Simulation summary

SrGaSn₅ (space group P3m1, #156) by r2SCAN → DOS(E_F) 0.06 per eV per atom